{"compound": "zirconium germanate (ZrGeO₄)", "space_group": "I4₁/amd", "system": "temperature: 300", "method": "Boltzmann equation in PET-MAD, on a structure that the potential relaxed and DFT didn't", "MLIP-BTE ⟨κ_lat⟩ at room temperature [W m⁻¹ K⁻¹]": 16.11, "MLIP-BTE lattice thermal conductivity κL in the best-conducting direction at room temperature [W m⁻¹ K⁻¹]": 19.80, "lattice thermal conductivity along the least conductive direction at room temperature (BTE, machine-learned potential) [W m⁻¹ K⁻¹]": 14.27, "lattice thermal conductivity anisotropy ratio κ_max/κ_min at room temperature (BTE, machine-learned potential)": 1.39, "average lattice thermal conductivity without isotope scattering at room temperature from the Boltzmann transport equation with a machine-learned interatomic potential [W m⁻¹ K⁻¹]": 16.43, "mean relative phonon linewidth at room temperature (BTE, machine-learning potential) [%]": 1.18}
{"compound": "cadmium metavanadate (CdV₂O₆)", "space_group": "C2/m", "system": "temperature: 300", "method": "Boltzmann equation in PET-MAD, on a structure that the potential relaxed and DFT didn't", "MLIP-BTE ⟨κ_lat⟩ at room temperature [W m⁻¹ K⁻¹]": 4.00, "MLIP-BTE lattice thermal conductivity κL in the best-conducting direction at room temperature [W m⁻¹ K⁻¹]": 6.51, "lattice thermal conductivity along the least conductive direction at room temperature (BTE, machine-learned potential) [W m⁻¹ K⁻¹]": 2.39, "lattice thermal conductivity anisotropy ratio κ_max/κ_min at room temperature (BTE, machine-learned potential)": 2.72, "average lattice thermal conductivity without isotope scattering at room temperature from the Boltzmann transport equation with a machine-learned interatomic potential [W m⁻¹ K⁻¹]": 4.01, "mean relative phonon linewidth at room temperature (BTE, machine-learning potential) [%]": 3.43}